DFT results

[r2SCAN] Rb2Np3RuO12 in R-3m: conventional cell volume (hexagonal axes, 54 atoms) = 936.4 Å³
[r2SCAN] LuSeO₃Cl in Pnma: volume of the conventional unit cell = 426.3 Å³, number of atoms in the cell = 24
[rev-vdW-DF2] 1T-TiSe₂: volume of the conventional unit cell (3 atoms) = 64.60 Å³, volume per atom = 21.53 Å³
[r2SCAN] LiPd3In4 in R-3m: unit cell volume (hexagonal axes) = 421.7 Å³, number of formula units Z = 3